r2SCAN meta-GGA gives oxygen at an interstitial site (O_i) in Al3 C5 Hf3 (space group P63/mmc) a partial atomic volume of a single added O atom of 8.7 Å^3 and a change in the cell's net magnetic moment due to a single oxygen interstitial of 0.00 μ_B.